First-principles data

## trigonal In2Ba3TeO9 (P-3m1)
r2SCAN results
E_above_hull: 9 meV per atom
atomisation energy per atom: 4.86 eV atom⁻¹
crystallographic density Dx: 6.96 g/cm³
SOC-corrected formation energy: -2.270 eV atom⁻¹

## K4B10O15(OH)4 (C2/c), (100) surface, ending in H over half a plane of O, B, K, half a plane of O, O and O
r2SCAN results
direction-averaged surface stress (tensile positive): 0.2 N/m

## rhombohedral Sc2GeSe (R-3m), under +1.12% shear between [0001] and [1-100]
WC results
mean density of states in a window of roughly ±0.2 eV centred on EF: 0.222 states/eV per atom
average Fermi velocity: 5.169 10⁵ m/s

## trirutile-type magnesium tantalate
r2SCAN results
high-frequency relative permittivity: 4.68

## amorphous Ge28Sb27Te39Se6
r2SCAN+rVV10 results
remark: a learned potential made the glass
mass density ρm: 5.66 g/cm³

## monoclinic As2Te5 (C2/m)
r2SCAN+rVV10 results
interband contribution to ε2 at 3 eV: 24
interband contribution to ε2 at 5 eV: 4.3

## tetragonal ZnPdSrGe2 (I-4m2)
r2SCAN results
electric field gradient (EFG) Vzz at germanium nuclei: 5.73 ×10²¹ V/m²
EFG asymmetry parameter η at the Ge site: 0.06
unsigned quadrupole coupling constant (QCC) of Ge: 27.1 MHz
highest Ge NQR frequency: 4.52 MHz

## orthorhombic PdNi2CoZr2Ge3 (Amm2)
PET-OMat-S (machine-learned potential) results
volume: 15.0 Å³ per atom

## monoclinic BiLaNa2Se4 (P2/m)
HSE06 results
calculated bandgap: 2.13 eV

## rhombohedral Bi2Se3(0001) with a cubic VRh3(110) overlayer
r2SCAN+rVV10 results
shortest interatomic distance across the interface: 2.46 Å
potential step due to the interface dipole: -0.74 eV

## (110) tetragonal Al2CuNi3 surface (P4/mmm), 6.1 Å thick film
r2SCAN+rVV10 results
WF: 5.01 eV

## cubic SnMnRb2Br6 (Fm-3m)
r2SCAN+U+rVV10 results
average Bader volume per Rb atom: 32.6 Å3
average Bader volume per Mn atom: 11.9 Å3
average Bader volume per Sn atom: 21.5 Å3
average Bader volume per Br atom: 40.3 Å3